DFT results

We ran r²SCAN+rVV10 on GaSnBr3 (#161) and found that its field gradient Vzz (Br) is 19.3 ×10²¹ V/m², its field gradient's asymmetry (Br) is 0.39, its quadrupole coupling size (Br) is 144 MHz and its highest NQR line (Br) is 73.8 MHz.

When Cs2SiH6 (#225) is calculated with DFT (LDA), the static permittivity is 6.1.

When Ba5Co5O13F (Cc) is calculated with r²SCAN+U, the energy above hull is 13 meV/atom and the density is 5.85 g/cm³.

When Cs2KCr2Cl7 (#139) is calculated with r²SCAN+U+rVV10, the site moments (Cr) is 3.54 μB.

When the gallium nitride/a-Ba0.6Ti0.4O1.2N0.13 interface is calculated with DFT-r2SCAN (remark: a learned potential made the glass), the insulator density is 4.496 g/cm³ and the insulator's optical permittivity is 3.584.

We ran DFT-r2SCAN on Sr3Pt2Sn7 (#65) and found that its mean Bader charge (Sr) is 1.38 e, its mean Bader charge (Pt) is -1.40 e and its mean Bader charge (Sn) is -0.19 e.

We ran r²SCAN+rVV10 on BaMg2P2 (#164) and found that its bulk modulus is 56 GPa.

We ran DFT-r2SCAN on Sr2Au4ZnAl3 (#115) and found that its states at the Fermi level is 0.48 per eV per atom.